First-principles data

- HfAuGa (No. 187), negative charge carriers (e⁻): r²SCAN with spin–orbit coupling (remark: The undoped crystal's own electrons and holes change the coefficient by 10 μV/K or more up to 10²¹ per cm³ at 300 K, up to 10²¹ at 600 K and up to 10²¹ at 900 K, and the second set's often at heavier doping and lower temperature too. Those values hang on the overlap, and on giving electrons and holes the same relaxation time. HSE06 gives these bands no gap) Seebeck coefficient S at T = 300 K and doping concentration 1e+18 cm⁻³ -16 μV K⁻¹, Seebeck coefficient S at T = 300 K and doping concentration 1e+19 cm⁻³ -16 μV K⁻¹, Seebeck coefficient S at T = 300 K and doping concentration 1e+20 cm⁻³ -16 μV K⁻¹, Seebeck coefficient S at T = 300 K and doping concentration 1e+21 cm⁻³ -14 μV K⁻¹
- MoSeS (No. 187), negative charge carriers (e⁻): HSE06 with spin–orbit coupling Seebeck coefficient S at T = 600 K and doping concentration 1e+18 cm⁻³ -582 μV K⁻¹, Seebeck coefficient S at T = 600 K and doping concentration 1e+19 cm⁻³ -384 μV K⁻¹, Seebeck coefficient S at T = 600 K and doping concentration 1e+20 cm⁻³ -188 μV K⁻¹, Seebeck coefficient S at T = 600 K and doping concentration 1e+21 cm⁻³ -44 μV K⁻¹